DFT results

* tetragonal Ta4CuGa (#97): PET-OMat-S (machine-learned potential) formation energy -0.08 eV/atom